Computed values

1. strontium aluminum germanide (Sr₃Al₂Ge₃) [Cmcm, no. 63]: r2SCAN percentage of solar radiation absorbed by an opaque slab 54 %, VLT (10 nm film) 24 %, hyperbolic bandwidth 0.00 eV, ⟨ε_2^inter⟩ (800–2500 nm) 15
2. NdCdGa intermetallic [P-62m, no. 189]: r2SCAN percentage of solar radiation absorbed by an opaque slab 43 %, VLT (10 nm film) 15 %, hyperbolic bandwidth 0.00 eV, ⟨ε_2^inter⟩ (800–2500 nm) 35